Simulation summary

C14H12N2O2 (Pc) was studied in r2SCAN+rVV10, where its number of electrons in occupied 2p states per C atom equals 2.7, its occupied C 2p band centre relative to the VBM equals -5.13 eV, its number of electrons in occupied 1s states per H atom equals 0.7, its occupied H 1s band centre relative to the VBM equals -5.84 eV, its number of electrons in occupied 2p states per O atom equals 4.6 and its occupied O 2p band centre relative to the VBM equals -4.17 eV.
Within DFT-r2SCAN, AuPdZr2 (P4/mmm) is found to have an average atomic basin volume of zirconium from Bader analysis of 15.0 Å^3, an average atomic basin volume of palladium from Bader analysis of 21.3 Å^3 and an average atomic basin volume of gold from Bader analysis of 24.1 Å^3.
CuZn4 (I4/mmm) was studied in MACE-MPA-0 (machine-learned potential), where its softest optical mode frequency at q = 0 (negative if unstable) equals 59.32 cm^-1.
Within DFT-r2SCAN, a neutral Sn monovacancy (next to 4 Se) in S2Se2SnZr (P-4) (24-atom supercell) is found to have a mean radial displacement of the defect's first coordination shell (positive outward) of -0.827 Å and a maximum atomic displacement in the host lattice of 1.190 Å.